Compound	Symmetry	Theory	Depth of the in-gap state of the self-trapped hole [eV]	Self-trapping energy of the hole polaron [eV]
scandium trihydroxide (Sc(OH)₃)	R3̄, #148	r2SCAN meta-GGA	2.71	1.079
beta-selenious anhydride	-	r²SCAN+rVV10	1.38	0.43
In₄Sn₃O₁₂	P1̄, #2	r2SCAN meta-GGA	1.48	0.52